DFT results

formula & symmetry & case & expt. & functional & remark & result \\
\hline
Rb₂TlKH₄ & Cmmm & - & - & DFT (r2SCAN) & - & cell volume per atom 23.7 Å^3/atom \\
Na6TlF12 & R-3 & - & - & DFT (r2SCAN) & - & E$_f$ -2.28 eV atom⁻¹ \\
tetragonal AlO$_6$Sr$_2$Ta & P4/mmm, No. 123 & - & - & DFT (r2SCAN) & - & ab-plane effective electron mass 0.30 m_e \\
Ca3CuAl3 & C2/m & - & - & DFT (r2SCAN) & - & Ca 3d projected DOS at the Fermi level (states/eV per Ca atom) 0.50; Cu 3d projected DOS at the Fermi level (states/eV per Cu atom) 0.12; Al 3p projected DOS at the Fermi level (states/eV per Al atom) 0.76 \\
trigonal Au$_6$Ca$_2$Pd & P-3m1, No. 164 & - & - & DFT (r2SCAN) & - & optical dielectric constant (real part, 633 nm) -5.5; imaginary part of the dielectric constant at a wavelength of 633 nm 16 \\
Sr2RhSn2 & C2/m & - & - & DFT (r2SCAN) & - & Sr 4d projected DOS at the Fermi level (states/eV per Sr atom) 0.37; Rh 4d projected DOS at the Fermi level (states/eV per Rh atom) 0.52; Sn 5s projected DOS at the Fermi level (states/eV per Sn atom) 0.027; Sn 5p projected DOS at the Fermi level (states/eV per Sn atom) 0.51 \\
rhombohedral Ge$_3$PbTe$_4$ & R-3m, No. 166 & - & - & DFT (PBEsol) & - & cell volume per atom 27.5 Å^3/atom \\
rhombohedral Mg$_3$O$_6$Os & R-3, No. 148 & - & - & DFT (r2SCAN) & - & cell volume per atom 10.8 Å^3/atom \\
I-42d ZnSnAs$_2$(110)/F-43m ZnSe(110) & - & - & - & r2SCAN+rVV10 with dielectric-dependent hybrid r2SCAN band edges & not checked against measurements & valence band discontinuity ΔE$_v$ (positive if higher in ZnSnAs$_2$) 1.23 eV; conduction band discontinuity ΔE$_c$ (positive if higher in ZnSnAs$_2$) -0.90 eV \\
non-crystalline Al$_{0.2857}$Mg$_{0.1429}$O$_{0.5714}$ & - & $\mathrm{Cu_{i}}$ & - & hybrid DFT (HSE06) & this method missed its lab check; a learned potential made the glass; only 2 of 6 sites gave a value & trap level σ over sites (vertical transition +2 → +3, energies from E$_v$) 0.07 eV \\
monoclinic B$_{10}$CaO$_{19}$Pu$_2$ & C2, No. 5 & - & - & DFT (r2SCAN) & - & nearest-neighbour B–O distance 1.34 angstrom; nearest-neighbour Pu–O distance 2.23 angstrom; nearest-neighbour Ca–O distance 2.33 angstrom \\
KGaPH & P3m1 & at 600 K & - & DFT (r2SCAN) & - & cubic anharmonic force as a percentage of the harmonic force at classical thermal displacements 30; percentage contribution of four-phonon processes to the scattering of heat-carrying phonons 21; coherences' conductivity κ$_C$ as a percentage of total lattice thermal conductivity 8 \\
CaZrN2 & R-3m & - & - & DFT (PBEsol) & - & elastic stiffness constant C$_{33}$ 344.1 GPa; elastic stiffness constant C$_{44}$ 117.8 GPa; polycrystalline Poisson's ratio ν (Hill average) 0.198; longitudinal wave velocity of the polycrystalline aggregate 8.320 km/s; transverse wave speed c$_T$ in a polycrystalline solid 5.104 km/s; elastic-constant Debye temperature T$_D$ 712.8 K \\
hexagonal Nb$_5$Si$_4$ & P6$_3$/mcm, No. 193 & - & - & DFT (r2SCAN) & - & G 103 GPa; Young's modulus of elasticity 263 GPa; lateral contraction ratio ν 0.27; mass density 6.79 g/cm3; bulk modulus 195 GPa; elastic anisotropy (universal index) 0.04 \\
tetragonal BaInPd$_2$Sn & P4/nmm, No. 129 & - & - & DFT (r2SCAN) & - & reflectivity (450 nm) 37 %; reflectivity (550 nm) 67 %; reflectivity (633 nm) 65 %; reflectivity (650 nm) 64 % \\
scheelite-type CaMoO4 & I41/a & - & formation enthalpy -1541.4 kJ/mol (single crystal, 298 K) & DFT (r2SCAN) & - & E$_f$ -2.80 eV atom⁻¹ \\